Computed values

formula, symmetry, case, functional, remark, result
orthorhombic GeAsS, #52, -, r²SCAN+rVV10 and r²SCAN, -, average LO phonon energy 24 meV
orthorhombic Sn2AgLiSi3As6, #23, "temperature: 300, bands: hse06, carriers: holes, doping: 19", perturbation theory (r²SCAN), -, electronic contribution to the dielectric constant as entered in AMSET 13.4
film of Ni3Se2(10-11) [R32] on Tl(0001) [P63/mmc], -, -, r²SCAN+rVV10, -, interfacial work of separation 1.03 J/m2; minimum distance across the interface d_min 2.73 Å; contact potential difference Φ(Ni3Se2) − Φ(Tl) 0.948 eV
BaTi5O11, P21/c, "neutral Ba vacancy, Ba-rich", r2SCAN meta-GGA, -, formation enthalpy 11.12 eV
tetragonal SnCdLiNaTe4, #82, -, DFT (PBEsol), -, reciprocal of the direction-averaged inverse hole effective mass 0.397 m_0; isotropic shear modulus μ (Hill approximation) 6.41 GPa; isotropic Young's modulus in the Voigt–Reuss–Hill (VRH) scheme 17.63 GPa; elastic constant C11 33.54 GPa; elastic constant C12 20.88 GPa; elastic constant C13 21.12 GPa
trigonal Hf4S5Se3, #156, "Sc_Hf (site 2 of 4), sublattice concentration 1/12", r²SCAN+rVV10, doubtful, total magnetization of the cell 0.190 Bohr magnetons; highest spin magnetic moment among all atomic sites 0.031 Bohr magnetons
TeSeO, P21/m, -, r²SCAN with spin–orbit coupling, -, intrinsic carrier concentration at 900 K 1.6e+16 cm^-3
orthorhombic Sn3Si2Ge, #44, "(001) in-plane biaxial strain of -1.5%, no out-of-plane cell relaxation", r2SCAN meta-GGA, -, elastic strain energy 5.695 meV atom⁻¹; ⟨σ∥⟩ (tension positive) -2.283 GPa